Computed values

Electrons in the conduction band of BaMg2Pb2 in P4/nmm was studied in r²SCAN with spin–orbit coupling (remark: The undoped crystal's own electrons and holes change the coefficient by 10 μV/K or more up to 10²⁰ per cm³ at 300 K, up to 10²¹ at 600 K and up to 10²¹ at 900 K, and the second set's often at heavier doping and lower temperature too. Those values hang on the overlap, and on giving electrons and holes the same relaxation time. r2SCAN can close a real gap. HSE06 gives these bands no gap), where its max. power factor/τ (T = 600 K) equals 30 ×10¹⁰ W/(m K² s) and its max. power factor/τ (T = 900 K) equals 41 ×10¹⁰ W/(m K² s). Pt3Cd2 in P-3m1 was studied in LDA, where its DOS near EF (about ±0.2 eV) equals 0.575 states/eV per atom. Mo3Nb2Ta in P4mm was studied in r2SCAN, where its ρab (phonon-limited, 300 K) equals 5.998 μΩ·cm, its e-ph resistivity at 300 K (I ∥ c) equals 9.501 μΩ·cm, its λe-ph equals 0.325 and its 300 K electron mean free path equals 12.82 nm. An excess electron self-trapped as a small polaron in AlGaO3 in R32 was studied in r2SCAN (remark: no self-trapped carrier was found), where its trapping energy E_trap equals 0.00 eV. Al3As3Bi2In2 in Imm2 was studied in r2SCAN, where its lowest zone-center optical phonon frequency (negative if imaginary) equals 24.88 1/cm, its directionally averaged lattice thermal conductivity κL at 300 K equals 6.110 W/mK and its directionally averaged lattice thermal conductivity at 300 K without isotope scattering equals 6.112 W/mK. Ga2InN3 in Cmc21 was studied in r²SCANh, where its enthalpy of formation equals -0.5 eV/atom. BaSnSi3O9 in P-6c2 was studied in r2SCAN, where its square root of the per-axis mean-square displacement (MSD) of Ba at 0 K equals 0.041 Å, its square root of the per-axis mean-square displacement (MSD) of Sn at 0 K equals 0.031 Å, its square root of the per-axis mean-square displacement (MSD) of Si at 0 K equals 0.040 Å and its square root of the per-axis mean-square displacement (MSD) of O at 0 K equals 0.058 Å. AlCo4Mn2Si (01-18) in R-3m was studied in r2SCAN, where its surface energy equals 2.4 J/m^2. Within HISS, Hf2Si2W in P4/mbm is found to have a DOS near EF (about ±0.2 eV) of 0.223 states/eV per atom. Mg_Zn in ordered Mg0.5Zn0.5Te0.5Se0.5 in R3m (at the allowed chemical potentials that minimize its formation energy) was studied in r²SCAN+rVV10 with HSE06 band edges, where its E_f(q = 0, EF = E_VBM) equals 0.06 eV. AlGe2Sb in I-42d (+1.6% biaxial strain in the (001) plane) was studied in PBEsol, where its elastic strain energy equals 3.770 meV atom⁻¹ and its mean biaxial stress (tension positive) equals 1.393 GPa. Within MN15-L, Fe3Ta2Zr in P4/mmm ((001)-plane biaxial strain: +1.2%) is found to have a theoretical E_gap of 0.0 eV. Within r2SCAN, B4P2AsSb in Pmm2 is found to have a cell length a of 3.368 Å, a cell length b of 6.745 Å, a c lattice constant of 4.794 Å, a density of 4.603 g/cc, an average nearest-neighbour interatomic distance of 2.031 Å and a min. P–1NN distance of 1.992 Å. Au5Pt (001) in C2/m was studied in r2SCAN, where its WF equals 5.1 eV. Within r2SCAN, AlLi2S4Sc in Imma is found to have a hull distance of 65 meV atom⁻¹, a cohesive energy (E_coh) of 4.51 eV/atom and a density of 2.64 g/cc. Al5CuPtSr in Imm2 was studied in r2SCAN, where its optical absorption per unit volume of a small spherical particle in water between 400 and 700 nm equals 12 μm²/μm³ and its optical absorption per unit volume of a small spherical particle in water between 700 and 1350 nm equals 5.5 μm²/μm³. Within PET-OMat-S (machine-learned potential), Al5N4Sb in I-4m2 is found to have a lowest zone-center optical phonon frequency (negative if imaginary) of 24.69 1/cm. NbO6Sr2Tm in Imm2 was studied in r2SCAN, where its atomic volume equals 14 Å³/atom. C13H15N3O2 in P21/m was studied in r²SCAN+rVV10, where its hole mass along the b-axis equals 12 m0 and its hole mass 5° off the a-axis equals 23 m0. AlO6ScZn3 in R3m was studied in GAM, where its hole eff. mass (directional harmonic avg.) equals 1.179 m0. Within r²SCAN with spin–orbit coupling, As2FeNiSr in I-4m2 is found to have an orbital contribution to the Ni magnetic moment with spins oriented along the c axis of 0.001 μB. Within r2SCAN, MnTi2N2 in P4/nmm is found to have an atomic volume of 10 Å³/atom. a PdS2/WS2 van der Waals heterostructure was studied in HSE06 with r²SCAN's spin-orbit shift, where its theoretical band gap Eg of WS2 equals 2.04 eV and its theoretical band gap Eg of PdS2 equals 2.21 eV. Within PET-OMAD-S+D3(BJ) (machine-learned potential), ITeY in Pmmn is found to have a Voigt–Reuss–Hill shear modulus of 16.37 GPa, a polycrystalline Young's modulus (Hill) of 41.14 GPa and a Hill-averaged Poisson ratio of 0.257.